| formula | space group | method | remark | result |
|---|---|---|---|---|
| rhombohedral Hg$_{2}$Cl | R$\bar{3}$m | r2SCAN+D3 | - | unit-cell volume (hexagonal axes, 18 atoms) 470.9 Å³ |
| cubic Hf$_{2}$VW | Fm$\bar{3}$m | r2SCAN | doubtful | unit-cell volume 295.7 Å³; number of atoms in the cell 16 |
| hexagonal RbTe | P$\bar{6}$2m | r2SCAN | - | unit-cell volume 579.5 Å³; number of atoms in the cell 12 |
| monoclinic YGa$_{3}$Sc$_{6}$N$_{10}$ | Pm | PBEsol | - | unit-cell volume (20 atoms) 222.3 Å³ |
| wurtzite mercury telluride | P6$_{3}$mc | SCAN | - | unit-cell volume 136.9 Å³; number of formula units Z 2; volume per atom 34.22 Å³ |
| trigonal MgHg$_{2}$O$_{3}$ | P$\bar{3}$m1 | r2SCAN | - | unit-cell volume 76.23 Å³; number of formula units Z 1 |
| orthorhombic CoPt$_{3}$ | Imm2 | r2SCAN | - | unit-cell volume 116.6 Å³; number of formula units Z 2 |
| triclinic Na2FeU2(C2O4)6·4H2O | P-1, No. 2 | r2SCAN+U | - | unit-cell volume (Z = 1) 586.2 Å³ |
| O3-sodium cobalt oxide | - | r2SCAN+U | - | unit-cell volume (hexagonal axes, Z = 3) 111.6 Å³ |
| hexagonal Mn$_{3}$Sn | P6$_{3}$/mmc | PBEsol | - | unit-cell volume (8 atoms) 106.2 Å³; volume per atom 13.27 Å³ |
| Nb8Sn3AuC4 | Imm2 | r2SCAN | - | unit-cell volume 501.3 Å³; number of formula units Z 2; volume per atom 15.67 Å³ |
| monoclinic La$_{2}$AlLuO$_{6}$ | Pm | PBE | - | unit-cell volume (Z = 1) 168.3 Å³ |
| BaSrPCl | R3m | PET-MAD-S 1.6 (machine-learned potential) | - | unit-cell volume (hexagonal axes) 393.9 Å³; number of atoms in the cell 12 |
| trigonal LiTlNpCl$_{6}$ | P$\bar{3}$1c | r2SCAN+U | - | unit-cell volume (18 atoms) 554.8 Å³ |
| NbWSe4 | P-6m2 | GFN1-xTB (tight binding) | - | unit-cell volume (Z = 1) 110.0 Å³; volume per atom 18.33 Å³ |
| tetragonal Ti$_{2}$Co | I4/mcm | PET-OMat-S (machine-learned potential) | - | unit-cell volume 177.2 Å³; number of formula units Z 4 |
| orthorhombic SnGeO$_{4}$ | Cmmm | MS2 | - | unit-cell volume 129.8 Å³; number of formula units Z 2; volume per atom 10.82 Å³ |
| Mg3InO | Pm-3m | mBEEF | - | unit-cell volume (Z = 1) 81.92 Å³; volume per atom 16.38 Å³ |
| 15R-zinc sulphide | - | PBEsol | - | unit-cell volume (hexagonal axes, 30 atoms) 575.1 Å³ |
| β-brass (CuZn) | - | optB88-vdW | - | unit-cell volume (Z = 1) 25.58 Å³; volume per atom 12.79 Å³ |
| Ca2LaAlN | Cmmm | HSE06 | - | unit-cell volume (Z = 2) 246.7 Å³ |
| rhombohedral Y$_{4}$AuZn$_{2}$Al | R$\bar{3}$m | r2SCAN | - | unit-cell volume (hexagonal axes) 551.8 Å³; number of atoms in the cell 24 |
| trigonal GaSi$_{5}$ | P$\bar{3}$m1 | vdW-DF3-opt2 | - | unit-cell volume 93.17 Å³; number of atoms in the cell 6; volume per atom 15.53 Å³ |
| tetragonal Pt$_{4}$Cu | I4/mmm | PBEsol | - | unit-cell volume (Z = 2) 143.2 Å³; volume per atom 14.32 Å³ |